Calculated properties

SrTeSe2 (Pm, monoclinic) by r²SCAN and r²SCAN+rVV10 (remark: signs depend on the cell's orientation) -> ionic contribution to the Pockels coefficient r33 49.2 pm/V, ionic contribution to the Pockels coefficient r23 31.8 pm/V, ionic contribution to the Pockels coefficient r42 17.9 pm/V, ionic contribution to the Pockels coefficient r53 -12.2 pm/V, ionic contribution to the Pockels coefficient r11 -0.08 pm/V, ionic contribution to the Pockels coefficient r13 -4.18 pm/V